Simulation summary

Within r²SCAN+rVV10, a SnSe₂/HfNCl heterobilayer is found to have an interface binding energy of 12.25 meV Å⁻², a d_int of 3.501 Å and an interface dipole Δ of 0.055 eV. Within DFT-r2SCAN, SrZr₂Pt₂ (No. 139) is found to have a ρab (phonon-limited, 300 K) of 20.08 micro-ohm cm, a c-axis electron-phonon resistivity at 300 K of 25.01 micro-ohm cm, a dimensionless electron–phonon coupling λel-ph of 0.251 and a 300 K electron mean free path of 10.41 nm. CsLi₂Cd₂Cl₇ (No. 139) was studied in r²SCAN+rVV10, where its zz component of the Cs electric-field-gradient tensor in its principal axis system equals -1.53 ×10²¹ V/m², its Cs quadrupolar asymmetry parameter ηQ equals 0.00, its magnitude of CQ(Cs) equals 0.127 MHz, its highest Cs NQR frequency equals 0.027 MHz, its zz component of the Li electric-field-gradient tensor in its principal axis system equals -0.039 ×10²¹ V/m² and its Li quadrupolar asymmetry parameter ηQ equals 0.00. Within r²SCAN+rVV10 with dielectric-dependent hybrid r²SCAN band edges, F-43m CdS(110) on F-43m CuBr(110) (remark: not checked against measurements) is found to have a hole barrier from the film into the substrate of -0.95 eV and an electron barrier from the substrate into the film of -1.02 eV. Zinc-site indium (In_Zn) in La₃ZnAlS₇ (No. 173) was studied in r²SCAN with HSE06 band edges (remark: further charges may be stable), where its donor level (+/0) above Ev equals 2.23 eV, its donor ionization energy (+/0) equals 1.08 eV, its acceptor ionization energy (0/−) equals 2.32 eV and its acceptor level (0/−) below Ec equals 0.99 eV. Zr₂SnTiTe₈ (No. 12) (+3% biaxial strain in the (001) plane, other dimensions held) was studied in rev-vdW-DF2, where its near-Fermi-level density of states (DOS, window half-width ≈ 0.4 eV) equals 0.493 states/eV per atom and its direction-averaged in-plane stress σip (positive for tension) equals 2.112 GPa. Within MACE-MPA-0 (machine-learned potential), UAsTe (No. 129) (+4.5% biaxial strain in the (001) plane) is found to have a lowest Γ-point phonon frequency excluding acoustic modes (imaginary reported as negative) of 53.07 cm^-1. Aluminum-site carbon (C_Al) in non-crystalline O-Al-Hf (25 at.% Al and 12.5 at.% Hf, balance O) (mean over sites) was studied in DFT-HSE06 (remark: this method missed its lab check; a learned potential made the glass; only 2 of 6 sites gave a value), where its 0 → -1 charge transition level above the valence band top, atoms fixed in the relaxed structure of charge state 0 equals 6.07 eV and its E_CBM − ε_vert(0→-1) equals -0.25 eV.